[r²SCAN+rVV10] melt-quenched amorphous Ge–Si–Te–Se (12 at.% Ge, 21 at.% Si, 38 at.% Te and 29 at.% Se) (remark: a learned potential made the glass): vibrational entropy at 300 K = 4.85 k_B per atom, zero-point energy = 31.0 meV/atom
[r²SCAN] calcium copper fluoride CaCu2F9 (No. 150): vibrational entropy (50 K) = 26 J/(mol K), vibrational entropy (100 K) = 85 J/(mol K), vibrational entropy (200 K) = 203 J/(mol K), vibrational entropy (298 K) = 296 J/(mol K), vibrational entropy (600 K) = 487 J/(mol K), vibrational entropy (1000 K) = 635 J/(mol K)